Simulation summary

r²SCAN run on zirconium disilicide (space group #70) finished: volume of the conventional unit cell (24 atoms) = 398.2 Å³, volume per atom = 16.59 Å³
r²SCAN run on Pt2Zn2Si (space group P-3m1) finished: volume of the conventional unit cell (5 atoms) = 77.95 Å³, volume per atom = 15.59 Å³
PET-OMat-S (machine-learned potential) run on CaTlScN2 (space group R3m) finished: volume of the conventional unit cell (hexagonal axes, 15 atoms) = 244.7 Å³
r²SCAN run on Zr6ZnO (space group #2) finished: volume of the conventional unit cell = 156.6 Å³, number of formula units Z = 1
GGA-PBE run on Sc2Fe (space group I4/mcm) finished: volume of the conventional unit cell (12 atoms) = 226.6 Å³
r²SCAN run on Li6Mg3Ga (space group P21/m) finished: volume of the conventional unit cell (Z = 2) = 373.6 Å³
r²SCAN+U run on TiRuO4 (space group #109) finished: volume of the conventional unit cell = 254.6 Å³, number of atoms in the cell = 24
r²SCAN+U+rVV10 run on rubidium nickel tribromide (space group #194) finished: volume of the conventional unit cell = 284.1 Å³, number of formula units Z = 2
r²SCAN run on ReFe2Al (space group #216) finished: volume of the conventional unit cell (Z = 4) = 206.3 Å³
HSE run on Ti2FeIr2NiAl2 (space group #115) finished: volume of the conventional unit cell = 105.9 Å³, number of atoms in the cell = 8, volume per atom = 13.23 Å³
r²SCAN run on NiCuZn (space group #107) finished: volume of the conventional unit cell = 69.66 Å³, number of atoms in the cell = 6
GFN1-xTB (tight binding) run on ordered PbTe0.25Se0.75 (space group #12) finished: volume of the conventional unit cell = 865.2 Å³, number of atoms in the cell = 32
GGA-PBEsol run on CdHg5S4Te2 (space group #156) finished: volume of the conventional unit cell = 337.0 Å³, number of atoms in the cell = 12, volume per atom = 28.08 Å³
LDA run on Eu4Ag3InAs4 (space group #187) finished: volume of the conventional unit cell (12 atoms) = 265.3 Å³
GFN1-xTB (tight binding) run on Al8P7As (space group #42) finished: volume of the conventional unit cell = 1373 Å³, number of formula units Z = 4, volume per atom = 21.45 Å³
MACE-MPA-0 (machine-learned potential) run on cubic Heusler Mn3Ga finished: volume of the conventional unit cell = 198.6 Å³, number of formula units Z = 4